Q: What does GGA-PBEsol give for trigonal Zr3As2N2 in No. 164?
A: The total magnetic moment per formula unit is 0.00 μB.

Q: What does r2SCAN meta-GGA give for orthorhombic Ca3Pd2Zn4Ga5 in No. 71?
A: The magnetic moment per formula unit is 0.00 μB.

Q: What does SCAN+rVV10 give for tetragonal CoIr4Zn in No. 123 (remark: another spin order may be lower)?
A: The net moment per formula unit is 1.85 μB.

Q: What does r2SCAN meta-GGA give for orthorhombic GeS3 in No. 19?
A: The total spin moment per formula unit is 0.00 μB.

Q: What does DFT-LDA give for monoclinic TiV3O8 in No. 12 (remark: another spin order may be lower)?
A: The total spin moment is 2.81 μB per formula unit.

Q: What does AM05 give for NiAuAg2 in R3m (remark: doubtful)?
A: The net magnetic moment is 0.33 μB per formula unit.

Q: What does r2SCAN meta-GGA give for double perovskite Gd2MgTiO6?
A: The total magnetic moment per formula unit is 0.00 μB.

Q: What does r2SCAN meta-GGA give for rock-salt ScC in No. 225?
A: The magnetic moment is 0.00 μB per formula unit.

Task: estimate the r2SCAN+rVV10 result for β-Cu2HgI4 in I-42m.
Answer: total magnetic moment 0.00 μB/formula unit

Task: estimate the GGA-PBE result for orthorhombic HfMoTi2O8 in No. 35 (remark: another spin order may be lower).
Answer: net magnetic moment 1.99 μB per formula unit

Q: What does r2SCAN meta-GGA give for monoclinic CuCdGaS3 in No. 8?
A: The net magnetic moment is 0.00 μB per formula unit.

Q: What does GGA-PBEsol give for monoclinic Lu2VMnC3 in No. 8 (remark: the magnetic order is undecided)?
A: The total magnetic moment is 0.00 μB/formula unit.

Task: estimate the GGA-PBEsol result for orthorhombic CaMn2O3 in No. 65 (remark: another spin order may be lower).
Answer: total magnetic moment 6.59 μB/formula unit

Task: estimate the r2SCAN+rVV10 result for cubic Fr2KYCl6 in No. 225.
Answer: magnetic moment 0.00 μB per formula unit

Q: What does r2SCAN meta-GGA give for tetragonal GaHfN in No. 139?
A: The magnetic moment is 0.00 μB per formula unit.

Q: What does r2SCAN+U give for rhombohedral BaCuFeF6 in No. 166 (remark: the magnetic order is undecided)?
A: The magnetic moment is 5.00 μB per formula unit.

Task: estimate the r2SCAN+U result for Fe2O(PO4) in I41md.
Answer: total magnetic moment 0.00 μB per formula unit

Task: estimate the r2SCAN meta-GGA result for tetragonal Be2GeSiP4 in No. 82.
Answer: magnetic moment 0.00 μB/formula unit

Task: estimate the r2SCANh result for trigonal Cu18Sc17AlO36 in No. 164.
Answer: magnetic moment per formula unit 0.00 μB

Task: estimate the r2SCAN meta-GGA result for orthorhombic Sc3PdGa in No. 63.
Answer: magnetic moment per formula unit 0.00 μB

Q: What does r2SCAN meta-GGA give for tetragonal Rb2CoF4 in No. 139?
A: The magnetic moment is 0.00 μB/formula unit.

Task: estimate the r2SCAN meta-GGA result for rhombohedral ZrGeF6 in No. 146.
Answer: total magnetic moment 0.00 μB per formula unit

Q: What does r2SCAN+rVV10 give for rutile SnO2?
A: The magnetic moment per formula unit is 0.00 μB.

Q: What does r2SCAN meta-GGA give for rhombohedral Ti2PSe2 in No. 166?
A: The net magnetic moment is 0.00 μB per formula unit.